Simulation summary

compound & space group & system & theory & result \\
\hline
UO2F2 (uranyl fluoride) & R-3m, no. 166 & 2D sheet, 3-layer & CHGNet 0.3.0+D3(BJ) (machine-learned potential) & cleavage energy 0.13 J/m² \\
HfSnO4 & I41md, no. 109 & temperature: 300 K & r2SCAN & frequency below which heat is carried (50%) 71 cm-1; frequency below which heat is carried (90%) 205 cm-1 \\
YMgPd4Al2 & R-3m, no. 166 & - & r2SCAN & permittivity at 633 nm (ε1) -10; permittivity at 633 nm (ε2) 6.3 \\
MnRuAl12 & Amm2, no. 38 & - & r2SCAN & mean Bader charge (Ru) -5.49 e; mean Bader charge (Al) 0.80 e \\